DFT results

O3-NaCrO2 (space group R-3m), gap: own, wavelength: 589, thickness: 500 | r²SCAN+U with independent particles and r²SCAN+U's gap, at long wavelengths | n(0) (IPA) 2.06 | independent-particle birefringence Δn in the long-wavelength limit 0.186